* hexagonal TaZrB₄ [P6/mmm]: r²SCAN, from the optical spectrum plasma energy of the free electrons 7.38 eV
* monoclinic ZrY₅N₆ [C2/m]: DFT-r2SCAN (remark: metallic, and in good metals electrons carry most of the heat) bulk over shear modulus 1.34, longitudinal sound speed 7.78 km/s, transverse sound speed 4.76 km/s, mean sound speed 5.25 km/s, Debye temperature 648 K, minimum lattice thermal conductivity 1.6 W/(m K)
* BaAg2S2 [I4/mmm]: DFT-r2SCAN distance to the next valence band 0.15 eV
* orthorhombic RhMo₃V₄ [Pmmm]: DFT-r2SCAN elastic constant (C11) 395 GPa, elastic constant (C12) 163 GPa, elastic constant (C13) 163 GPa, elastic constant (C22) 355 GPa, elastic constant (C23) 208 GPa, elastic constant (C33) 356 GPa
* PtZn2Al [Pmmn]: DFT-r2SCAN computed band gap 0.00 eV
* Zn5Ga [P4/mmm]: DFT-r2SCAN field gradient Vzz (Ga) 1.68 ×10²¹ V/m², field gradient's asymmetry (Ga) 0.00, quadrupole coupling size (Ga) 6.93 MHz, highest NQR line (Ga) 3.47 MHz
* hexagonal Fr₃OBr [P6₃/mmc]: DFT-r2SCAN formation energy -1.49 eV per atom
* EuAmO4 [R-3m]: DFT-HSE06 computed least direct gap 1.18 eV
* rhombohedral AgPt₂Rh [R-3m]: DFT-r2SCAN plasma frequency 6.45 eV, rms Fermi velocity 4.76 ×10⁵ m/s, resistivity times mean free path 6.45 ×10⁻¹⁶ Ω m², lowest plasma frequency 4.63 eV, highest plasma frequency 7.19 eV, resistivity times mean free path along best axis 5.21 ×10⁻¹⁶ Ω m²
* triclinic Ga₄Sr₃O₉ [P-1], Hᵢ defect: DFT-HSE06 transition level above valence band (+1/-1) 3.83 eV, transition level below conduction band (+1/-1) 0.86 eV
* La3Ir0.125Nb0.875O7 [Cmcm], random alloy: DFT-r2SCAN volume 15.0 Å³ per atom
* Ag4P3Se4 [P-1]: DFT-r2SCAN elastic constant (C11) 56.6 GPa, elastic constant (C12) 14.6 GPa, elastic constant (C13) 17.9 GPa, elastic constant (C22) 48.7 GPa, elastic constant (C23) 26.3 GPa, elastic constant (C33) 59.8 GPa
* CuAu I, -0.8% uniaxial strain along [001]: EAM (force field) (remark: without LO-TO splitting) highest zone-center phonon frequency 198 cm⁻¹
* Sc2S0.75Se2.25 [Fddd], random alloy: DFT-HSE06 computed band gap with spin-orbit coupling 1.43 eV, computed least direct gap 1.57 eV, computed gap bowing 0.23 eV
* tetragonal InZn₄Pt₃Ca₂ [P-4m2]: DFT-r2SCAN nearest neighbours (Pt–Zn) 2.48 Å, nearest neighbours (Zn–In) 2.68 Å, nearest neighbours (Ca–Pt) 3.09 Å
* cubic NbAg₃S₄ [P-43m], Cl_S defect: r²SCAN+rVV10 with HSE06 band edges zero phonon line (hole capture at charge 0) 1.38 eV, relaxation energy (hole capture at charge 0) 0.31 eV, mean phonon energy (hole capture at charge 0) 27 meV, lower bound on the Huang Rhys factor (hole capture at charge 0) 11.3, classical barrier to nonradiative capture (hole capture at charge 0) 0.91 eV, emission peak if radiative (hole capture at charge 0) 1.07 eV
* CaCu4P3 [P4/mmm]: DFT-r2SCAN root-mean-square Fermi velocity 6.08 10⁵ m/s, plasma frequency along a 4.13 eV, plasma frequency along b 4.13 eV, plasma frequency along c 4.43 eV
* Li2YAu4 [I4/mmm]: DFT-r2SCAN shear modulus 24 GPa, Young's modulus 66 GPa
* tetragonal BeCdSe₂ [I-42d], at 300 K: DFT-r2SCAN frequency below which heat is carried (50%) 33 cm-1, frequency below which heat is carried (90%) 103 cm-1
* monoclinic Pb₆S₅ [C2/m]: r²SCAN + SOC (remark: The undoped crystal's own electrons and holes change the coefficient by 10 μV/K or more up to 10²⁰ per cm³ at 300 K, up to 10²⁰ at 600 K and up to 10²¹ at 900 K, and the second set's often at heavier doping and lower temperature too. Those values, of which some even have their sign reversed, hang on the overlap, and on giving electrons and holes the same relaxation time. r2SCAN can close a real gap. HSE06 gives these bands no gap) undoped conductivity over relaxation time (best conducting, 300 K) 45 ×10¹⁸ per Ω m s, undoped conductivity over relaxation time (best conducting, 600 K) 60 ×10¹⁸ per Ω m s, undoped conductivity over relaxation time (best conducting, 900 K) 76 ×10¹⁸ per Ω m s, undoped conductivity over relaxation time (second, 300 K) 33 ×10¹⁸ per Ω m s, undoped conductivity over relaxation time (second, 600 K) 41 ×10¹⁸ per Ω m s, undoped conductivity over relaxation time (second, 900 K) 49 ×10¹⁸ per Ω m s
* monoclinic GeH₃SBr₃ [Pc]: DFT-r2SCAN r2SCAN gap without the coupling 1.55 eV
* tetragonal AlZn₂AgSe₄ [I-42m], (102) surface plane: DFT-r2SCAN surface ionization energy 5.88 eV
* NiC4O4 [Pa-3]: r²SCAN+rVV10 density 2.03 g/cm³, energy above competing phases 381 meV/atom, cohesive energy 5.90 eV/atom
* monoclinic CdAg₂SiSe₃Te [Cm]: DFT-PBEsol (remark: doubtful: the gap is so narrow that the bands may be inverted) mean electron effective mass 0.06 electron masses